At the r²SCAN level, LaHf4N6 (Cmcm) shows a La 5d partial density of states at the Fermi level per eV per La atom of 0.12, a La 4f partial density of states at the Fermi level per eV per La atom of 0.045, a Hf 5d partial density of states at the Fermi level per eV per Hf atom of 0.18 and a N 2p partial density of states at the Fermi level per eV per N atom of 0.029. At the r²SCAN level, ScZr8 (I4/mmm) shows a Sc 3d partial density of states at the Fermi level per eV per Sc atom of 1.04 and a Zr 4d partial density of states at the Fermi level per eV per Zr atom of 1.30. At the r²SCAN level, ZrNi4P2 (P42/mnm) shows a Zr 4d partial density of states at the Fermi level per eV per Zr atom of 1.09, a Ni 3d partial density of states at the Fermi level per eV per Ni atom of 0.93 and a P 3p partial density of states at the Fermi level per eV per P atom of 0.31. At the r²SCAN level, Ba2Au6GaAl (C2/m) shows a Ba 5d partial density of states at the Fermi level per eV per Ba atom of 0.45, an Au 5d partial density of states at the Fermi level per eV per Au atom of 0.057, a Ga 4s partial density of states at the Fermi level per eV per Ga atom of 0.057, a Ga 4p partial density of states at the Fermi level per eV per Ga atom of 0.48 and an Al 3p partial density of states at the Fermi level per eV per Al atom of 0.46.